DFT results

With r²SCAN, we obtain for rhombohedral Ag₃Mn₃VTe₈ (space group R3̄m) an energy of formation of -0.3 eV/atom. Calculations on Ru on Ti's site in rhombohedral BaTiO3 (space group R3m) with r2SCAN with HSE06 band edges (remark: further charges may be stable) yield a zero phonon line (hole capture at charge 0) of 2.19 eV, a relaxation energy (hole capture at charge 0) of 0.84 eV, a mean phonon energy (hole capture at charge 0) of 70 meV, a lower bound on the Huang Rhys factor (hole capture at charge 0) of 11.9, a classical barrier to nonradiative capture (hole capture at charge 0) of 0.54 eV and an emission peak if radiative (hole capture at charge 0) of 1.35 eV. With r²SCAN, we obtain for tetragonal RhAuSn₄ (space group P4/mmm) a nearest neighbours (Rh–Sn) of 2.77 Å and a nearest neighbours (Au–Sn) of 2.87 Å. Calculations on trigonal Ge₃Cl₂Br₄ (space group P3̄m1) (+2.4% (0001) biaxial strain) with GLLB-SC yield a hole mass (harmonic mean over directions) of 1.411 m_e. Calculations on rhombohedral Ag₃SF (space group R3) with HSE06 + spin-orbit coupling yield a undoped Seebeck coefficient with scattering by density of states (900 K) of -790 μV/K. Calculations on orthorhombic Mg₂OS (space group Pmmn) with GGA-PBEsol (remark: without LO-TO splitting) yield a top optical phonon of 601 cm-1. Calculations on trigonal Rh₃Zn₂Sb (space group P3̄m1) (ε = -2.4% along [112̄0], all other strain components zero) with GGA-PBEsol (remark: doubtful: a reported test of magnetic order or of stability may not show what is said of it) yield an energy relative to the unstrained cell of 8.015 meV/atom. With r²SCAN, we obtain for orthorhombic La₂Au₃In₅ (space group Cmc2₁) a resistivity times mean free path along worst axis of 52.1 ×10⁻¹⁶ Ω m². With HSE, we obtain for tetragonal Ra₂PoO₄ (space group I4/mmm) a calculated band gap of 0.9 eV. With r²SCAN, we obtain for orthorhombic Hf₂ZrTiO₈ (space group Imm2) a calculated band gap of 3.0 eV. Calculations on K3NaMo2O8 (space group P-3m1) with r²SCAN yield an elastic constant (C11) of 54.3 GPa, an elastic constant (C12) of 20.5 GPa, an elastic constant (C13) of 12.8 GPa, an elastic constant (C33) of 88.1 GPa, an elastic constant (C44) of 10.9 GPa and an elastic constant (C14) of -1.6 GPa. With r²SCAN, we obtain for Sr migration by the vacancy mechanism in SrO (rock-salt, charge -2) (remark: not checked against measurements) a migration barrier (one hop, over the shortest distance, 3.65 Å) of 1.80 eV. With r2SCAN shifted to the HSE06 gap, we obtain for trigonal Ba₃CaPb₂O₆ (space group P3̄m1) an onset of direct absorption at 1 per μm of 3.67 eV, a calculated onset above band gap of 0.47 eV, an onset of direct absorption at 10 per μm of 3.78 eV, a direct absorption at 589 nm of 0.00 per μm and an efficiency of an ideal solar cell 0.5 μm thick by direct absorption of 0.6 %. Calculations on tetragonal K₂NiF₅ (space group P4/mmm) with r2SCAN+U yield a density of 3.00 g/cm³ and an energy above competing phases of 1 meV/atom. With r²SCAN, we obtain for hexagonal Hf₆AuAl₂ (space group P6̄2m) a states at the Fermi level of 0.65 per eV per atom. Calculations on cubic Sc₂PdCu (space group Fm3̄m) with r²SCAN yield a mean Bader basin volume (Sc) of 11.2 Å³, a mean Bader basin volume (Pd) of 26.5 Å³ and a mean Bader basin volume (Cu) of 20.9 Å³. With r2SCAN+rVV10, we obtain for orthorhombic BH₃Se (space group Pmc2₁) a mean Bader charge (B) of 1.62 e, a mean Bader charge (H) of -0.44 e and a mean Bader charge (Se) of -0.30 e. Calculations on åkermanite-type Sr₂CoSi₂O₇ with r2SCAN+U yield an energy above hull of 0.0 meV/atom and a density of 4.01 g/cm³. Calculations on a-As₂₈Ge₈Se₅₉S₅ with r2SCAN+rVV10 (remark: a learned potential made the glass; this method failed its lab check; its conductivities tend to be low) yield a Allen-Feldman thermal conductivity (600 K) of 0.147 W/(m K). With r²SCAN, we obtain for Ra2SrCaBr8 (space group C2/m) (+3% uniaxial strain along [010], other dimensions held) a lowest optical phonon at the zone centre (negative if imaginary) of -53.38 cm⁻¹, a mean electronic relative permittivity of 3.060 and a long-wavelength refractive index (mean over directions) of 1.749. With r2SCAN+rVV10, we obtain for Y4Te2SeS (space group P2/m) a volume of 26 Å³/atom. With rev-vdW-DF2, we obtain for trigonal ScGe₂SbTe₅ (space group P3m1) (1 GPa) (remark: doubtful) a mean electron mass of 0.31 m_e. Calculations on hexagonal ZrNiP (space group P6₃/mmc) with r²SCAN yield a mean interband ε2 from 800 to 2500 nm of 17. Calculations on trigonal AlSiS₃ (space group P3̄1m) with r2SCAN+rVV10 shifted to the HSE06 gap yield a refractive index at long wavelengths of 2.45, an electronic permittivity of 6.01, a refractive index at 589 nm of 2.56, a birefringence at long wavelengths of 0.297, a birefringence at 589 nm of 0.351 and a Abbe number of 17. With r2SCAN+rVV10, we obtain for monoclinic Bi₂MgTe₄ (space group C2/m) a volume of 33 Å³/atom. With GGA-PBEsol, we obtain for 1T-PdSe2 (space group P-3m1) (+2% uniaxial strain along [0001]) a lowest optical phonon at the zone centre (negative if imaginary) of 113.6 cm⁻¹. With r²SCAN, we obtain for monoclinic Eu(SO₄)Cl (space group P2₁/c) a quadrupole coupling size (Cl) of 9.52 MHz and a highest NQR line (Cl) of 5.00 MHz. Calculations on the boron-oxygen pair (B_Si–Oᵢ) in 4H-SiC with HSE (remark: B_Si–O_i can rearrange into a lower defect) yield a binding energy (positive if they attract) (Fermi level at mid-gap) of 1.15 eV, a binding energy (positive if they attract) (Fermi level at the conduction band's bottom) of -0.14 eV and a binding energy (positive if they attract) (between neutral defects) of 1.87 eV. With HSE, we obtain for P vacancy in zinc-blende AlP (space group F-43m) (remark: further charges may be stable) a transition level above valence band (+3/+1) of 0.49 eV, a transition level below conduction band (+3/+1) of 1.80 eV, a transition level above valence band (+1/-1) of 1.83 eV and a transition level below conduction band (+1/-1) of 0.46 eV. With r²SCAN, we obtain for trigonal SrGeTeO₆ (space group P312) a largest longitudinal e of 0.07 C/m², a largest longitudinal d of 0.8 pC/N, a largest shear d of 2.5 pC/N, a size of hydrostatic d of 0.0 pC/N, a largest longitudinal g of 8.6 mV m/N and a largest thickness coupling k2 of 0.0 %. With HSE, we obtain for a carbon-for-oxygen substitution (CO) in a-Zn₂₀Sn₂₀O₆₀ (remark: this method failed its lab check; a learned potential made the glass; only 3 of 6 sites gave a value) a standard deviation over sites of the transition level above valence band (+1/0) of 0.14 eV. With r2SCAN+rVV10, we obtain for K2CuNbS4 (space group Fddd) an electron density of states mass of 3.3 m_e, an effective density of conduction states at 300 K of 1.5e+20 per cm³, a distance to the next conduction band of 0.00 eV, a hole mass of 2.5 m_e, a hole density of states mass of 6.6 m_e and an effective density of valence states at 300 K of 4.2e+20 per cm³.